Calculated properties

With r2SCAN meta-GGA, we obtain for ScCaSi in I4/mmm a unit cell volume (12 atoms) of 293.4 Å³. Calculations on NbAsS in Immm with SevenNet-0 (machine-learned potential) yield a unit cell volume (Z = 4) of 212.7 Å³. Calculations on Sn6Ge7Si3 in Pm with SevenNet-l3i5 (machine-learned potential) yield a volume of the unit cell of 435.1 Å³ and a number of formula units Z of 1. With r2SCAN+rVV10, we obtain for AlNiPdHf in P-3m1 a volume of the conventional unit cell of 123.3 Å³ and a number of atoms in the cell of 8. Calculations on NiFeZr2Si2 in P-62m with r2SCAN meta-GGA yield a unit cell volume (Z = 3) of 274.1 Å³. With DFT (PBEsol), we obtain for K in Im-3m a volume of the unit cell of 141.6 Å³, a number of atoms in the cell of 2 and a volume per atom of 70.82 Å³. With PBE+D3(BJ), we obtain for W2Re2Se7Te in P3m1 a volume of the unit cell (12 atoms) of 244.2 Å³ and a volume per atom of 20.35 Å³. With r2SCAN meta-GGA, we obtain for Bi3RhCa3 in P-6m2 a cell volume (Z = 1) of 200.0 Å³ and a volume per atom of 28.57 Å³. With DFT (PBEsol), we obtain for WInO4 in P-3m1 a unit cell volume of 218.0 Å³ and a number of formula units Z of 2. Calculations on Pt2Co2Ca3P4 in P-3m1 with DFT (PBE) yield a conventional cell volume (Z = 1) of 204.3 Å³. With MACE-MPA-0 (machine-learned potential), we obtain for KC in I4_1/acd a cell volume V (Z = 16) of 838.2 Å³ and a volume per atom of 26.20 Å³. Calculations on Th2MnSi5 in Amm2 with r2SCAN meta-GGA yield a cell volume of 294.2 Å³ and a number of atoms in the cell of 16.